Formula & Symmetry & Theory & Result \\
\hline
InScN2 & No. 115 & PET-OMAD-S (machine-learned potential) & unit cell volume 59.36 Å³; number of formula units Z 1 \\
NbTi3O8 & No. 10 & SevenNet-l3i5 (machine-learned potential) & unit cell volume 133.2 Å³; number of formula units Z 1; volume per atom 11.10 Å³ \\